{"compound": "Cu5Sn2Te7", "space_group": "C2", "method": "r²SCAN+rVV10", "average net Bader charge per Cu atom [e]": 0.20, "average net Bader charge per Sn atom [e]": 0.74, "average net Bader charge per Te atom [e]": -0.35}
{"compound": "CdFe2I8", "space_group": "C2/m", "method": "r²SCAN+U+rVV10", "average net Bader charge per Cd atom [e]": 0.90, "average net Bader charge per Fe atom [e]": 1.14, "average net Bader charge per I atom [e]": -0.40}
{"compound": "NaPbClF2", "space_group": "Cmcm", "method": "DFT (r2SCAN)", "average net Bader charge per Na atom [e]": 0.91, "average net Bader charge per Pb atom [e]": 1.51, "average net Bader charge per Cl atom [e]": -0.79, "average net Bader charge per F atom [e]": -0.81}
{"compound": "Ti5Pd6Cu", "space_group": "Immm", "method": "DFT (r2SCAN)", "average net Bader charge per Ti atom [e]": 1.32, "average net Bader charge per Pd atom [e]": -1.08, "average net Bader charge per Cu atom [e]": -0.10}
{"compound": "BaHg", "space_group": "Pm-3m", "method": "DFT (r2SCAN)", "average net Bader charge per Ba atom [e]": 1.14, "average net Bader charge per Hg atom [e]": -1.14}
{"compound": "FeCo2Pd6", "space_group": "C2/m", "method": "DFT (r2SCAN)", "average net Bader charge per Fe atom [e]": 0.69, "average net Bader charge per Co atom [e]": 0.34, "average net Bader charge per Pd atom [e]": -0.23}
{"compound": "C15H14N2OS", "space_group": "P-1", "method": "r²SCAN+rVV10", "average net Bader charge per C atom [e]": 0.17, "average net Bader charge per H atom [e]": 0.09, "average net Bader charge per O atom [e]": -1.22, "average net Bader charge per N atom [e]": -1.28, "average net Bader charge per S atom [e]": -0.01}
{"compound": "MgPdZn3", "space_group": "P21/m", "method": "DFT (r2SCAN)", "average net Bader charge per Mg atom [e]": 1.59, "average net Bader charge per Pd atom [e]": -1.09, "average net Bader charge per Zn atom [e]": -0.17}
{"compound": "SrPdZnSi2", "space_group": "I-4m2", "method": "DFT (r2SCAN)", "average net Bader charge per Sr atom [e]": 1.36, "average net Bader charge per Pd atom [e]": -0.79, "average net Bader charge per Zn atom [e]": 0.14, "average net Bader charge per Si atom [e]": -0.36}
{"compound": "Ba2Ni5Ga4", "space_group": "Fmmm", "method": "DFT (r2SCAN)", "average net Bader charge per Ba atom [e]": 1.21, "average net Bader charge per Ni atom [e]": -0.44, "average net Bader charge per Ga atom [e]": -0.05}
{"compound": "ZrTaMoIr", "space_group": "F-43m", "method": "DFT (r2SCAN)", "average net Bader charge per Zr atom [e]": 1.55, "average net Bader charge per Ta atom [e]": 1.03, "average net Bader charge per Mo atom [e]": -0.52, "average net Bader charge per Ir atom [e]": -2.07}
{"compound": "KBaVO4", "space_group": "Pnma", "method": "DFT (r2SCAN)", "average net Bader charge per K atom [e]": 0.86, "average net Bader charge per Ba atom [e]": 1.64, "average net Bader charge per V atom [e]": 2.20, "average net Bader charge per O atom [e]": -1.17}
{"compound": "CsCeIn2Br6", "space_group": "R3", "method": "r²SCAN+U", "average net Bader charge per Cs atom [e]": 0.87, "average net Bader charge per Ce atom [e]": 1.99, "average net Bader charge per In atom [e]": 0.75, "average net Bader charge per Br atom [e]": -0.73}
{"compound": "La2MgIn3", "space_group": "Fmmm", "method": "DFT (r2SCAN)", "average net Bader charge per La atom [e]": 1.22, "average net Bader charge per Mg atom [e]": 1.21, "average net Bader charge per In atom [e]": -1.22}
{"compound": "Cu3Sn", "space_group": "Pm-3m", "method": "DFT (r2SCAN)", "average net Bader charge per Cu atom [e]": -0.07, "average net Bader charge per Sn atom [e]": 0.21}
{"compound": "SrLa2Au", "space_group": "P4mm", "method": "DFT (r2SCAN)", "average net Bader charge per Sr atom [e]": 1.17, "average net Bader charge per La atom [e]": 0.28, "average net Bader charge per Au atom [e]": -1.72}